First-principles data

Hf5Te4 [No. 87], isolated Si solute atom; DFT (r2SCAN) (remark: it replaces Te); heat of solution at saturation: 1.48 eV; change of volume: -3.5 Å³ per solute atom
Mg3ZnTe4 [No. 8]; DFT (r2SCAN); computed band gap: 2.20 eV
SrNiAl4 [No. 63]; DFT (r2SCAN); formation energy: -0.36 eV/atom
YCu6O8Cl [No. 225]; DFT (r2SCAN); interband ε2 (0.5 eV): 14; interband ε2 (0.75 eV): 11; interband ε2 (1 eV): 6.4; interband ε2 (1.25 eV): 3.5; interband ε2 (1.5 eV): 4.7; interband ε2 (2 eV): 5.5
TaVCo2 [P4/mmm]; DFT (r2SCAN); electrons per atom (filled shells, Ta 5d): 4.2; band centre from the Fermi level (filled shells, Ta 5d): -2.83 eV; electrons per atom (filled shells, V 3d): 3.9; band centre from the Fermi level (filled shells, V 3d): -1.96 eV; electrons per atom (filled shells, Co 3d): 7.7; band centre from the Fermi level (filled shells, Co 3d): -2.74 eV
La4BiSb2P [No. 10]; r2SCAN+rVV10; sunlight absorbed by an opaque piece: 62 %; daylight through a 10 nm film: 43 %; width of hyperbolic range: 0.00 eV; mean interband ε2 from 800 to 2500 nm: 11
Sc5Al2Te2 [No. 64], neutral Sc vacancy (V_Sc), site 16g at 0.13 0.17 0.33, Sc-rich; DFT (r2SCAN); unrelaxed formation energy: 1.89 eV; change of net moment: -2.1 μB
CuPtSe4 [P2/m]; DFT (r2SCAN); reflectance (450 nm): 49 %; reflectance (550 nm): 52 %; reflectance (633 nm): 52 %; reflectance (650 nm): 52 %
RbVOBr3Cl [No. 1]; r2SCAN+rVV10 (remark: doubtful: two programs disagree under rVV10); lattice constant a: 4.364 Å; lattice constant c: 7.440 Å
K3Zn(NO3)Cl4 [Pnma]; DFT (r2SCAN); rms displacement at 298 K (O, a): 0.162 Å; rms displacement at 298 K (O, b): 0.174 Å; rms displacement at 298 K (O, c): 0.201 Å
Cu2HgSnSe4(010) surface [No. 31], top layer 2 Se, then 2 Cu; r2SCAN+rVV10; outer atoms move out from slab middle (Se): 0.06 Å
Sr3MnTiO7 [I4mm]; r2SCAN+U; distance to the next valence band of its spin: 0.00 eV
orthorhombic K2PtS2(001) with a fcc Au(111) overlayer; r2SCAN+rVV10; shortest distance across: 3.22 Å; interface dipole: 3.04 eV
Ti2Fe3Al [No. 123], on the lattice of V2Fe3Al; DFT (PBEsol) (remark: doubtful: the average over energy may be far from the value at the Fermi level itself, and can even change the other way); density of states within about 0.2 eV of the Fermi level: 0.824 states/eV per atom
Ca2Pd4AuGa3 [No. 115]; DFT (r2SCAN); states at the Fermi level per eV per atom of its element (Ca 3d): 0.30; states at the Fermi level per eV per atom of its element (Pd 4d): 0.17; states at the Fermi level per eV per atom of its element (Au 5d): 0.11; states at the Fermi level per eV per atom of its element (Ga 4s): 0.081; states at the Fermi level per eV per atom of its element (Ga 4p): 0.49
Pt2Ni2GeSi [P4mm]; DFT-LDA; density of states within about 0.2 eV of the Fermi level: 0.130 states/eV per atom
YZnGa [P63/mmc]; DFT (r2SCAN); states at the Fermi level per eV per atom of its element (Y 4d): 0.81; states at the Fermi level per eV per atom of its element (Zn 3d): 0.015; states at the Fermi level per eV per atom of its element (Ga 4s): 0.006; states at the Fermi level per eV per atom of its element (Ga 4p): 0.23
LaRu2AlC [No. 63]; DFT (r2SCAN); absorption of a small sphere in water (400 to 700 nm): 16 μm²/μm³; absorption of a small sphere in water (700 to 1350 nm): 5.8 μm²/μm³
Hf3Se4 [No. 12]; DFT (r2SCAN); absorption of a small sphere in water (400 to 700 nm): 16 μm²/μm³; absorption of a small sphere in water (700 to 1350 nm): 8.1 μm²/μm³
NbWFe4 [P-3m1]; DFT (r2SCAN); bulk modulus: 203 GPa
Rb3LuF6 [C2/m], (010) surface, 13.1 Å film; hybrid DFT (HSE06); surface energy: 0.24 J/m2
Ba3As2P(11-20) surface [No. 189]; DFT (r2SCAN); surface energy: 0.57 J/m2
CsKAu2Te2 [No. 164]; r2SCAN+rVV10; field gradient Vzz (Cs): -7.06 ×10²¹ V/m²; field gradient's asymmetry (Cs): 0.00; quadrupole coupling size (Cs): 0.585 MHz; highest NQR line (Cs): 0.125 MHz; field gradient Vzz (K): -0.29 ×10²¹ V/m²; field gradient's asymmetry (K): 0.00
V2RhAu [P4/mmm]; DFT (r2SCAN) (remark: The state that began with all its spins parallel has lost its moments, and lies 62 meV per spin above this order in r2SCAN, which is far less than parallel spins do in the model. So its spins don't follow the model, and none of these values can be relied on); mean spins with what they induce (V): 1.29 μB